Simulation summary

## Ba2MgH6 (P-3m1), Cs on Ba's site
r²SCAN+rVV10, against HSE06's band edges results
position of the defect's donor level below E_CBM: 2.04 eV
acceptor ionization energy ΔEA from the valence band edge: 1.57 eV
deepest defect level measured from the nearest band edge: 1.57 eV

## P-4m2 Ga2AsP(112) [zincblende (110)] on Cmc21 Cs2S3(010), fit 2
r²SCAN+rVV10 results
work per unit area to separate the interface into two free surfaces: 0.228 J m-2
shortest film–substrate distance: 3.62 Å
interfacial dipole: 1.46 eV

## A15 Mo3Sn (Pm-3n)
r²SCAN+SOC results
mean atomic volume: 16.5 Å^3/atom

## TiNbC (P3m1)
r2SCAN results
free-carrier plasma energy without interband screening: 3.09 eV
lowest bare plasma energy over all polarisations: 3.04 eV
lowest plasmon frequency: 18.47 eV
solar absorptance αs (opaque): 48 %
visible light transmission (VLT) through a 10 nm film: 23 %
hyperbolic bandwidth: 0.00 eV